Calculated properties

| Compound | Space group | Theory | Energy spacing of the two uppermost valence bands [eV] |
|---|---|---|---|
| As1 Ba3 Cl3 | Pm-3m | r2SCAN+rVV10 | 0.00 |
| C24H10Cr2F4O10P2 | P-1 | r2SCAN+rVV10 | 0.00 |
| Be5Te3Se2 | I-4m2 | r2SCAN meta-GGA | 0.00 |
| H14 Na1 O24 P8 Sc3 | P-1 | r2SCAN meta-GGA | 0.03 |
| Br1 F2 Tl3 | P21/m | r2SCAN+rVV10 | 0.00 |
| Ag1 Fr5 O2 Se1 | P4/mmm | r2SCAN+rVV10 | 0.00 |
| C11H18Cl2N4OZn | P-1 | r2SCAN+rVV10 | 0.06 |
| C1 Dy1 F2 Ho1 | P3m1 | r2SCAN meta-GGA | 0.00 |
| H1 I1 Se1 Zr1 | R3m | r2SCAN+rVV10 | 0.75 |
| Bi3 Mo2 O12 Y1 | C2/c | r2SCAN meta-GGA | 0.00 |
| CsBiGeTe3 | P21/m | r2SCAN+rVV10 | 0.27 |
| As2 Cs1 H2 O8 Sc1 | P21/c | r2SCAN meta-GGA | 0.00 |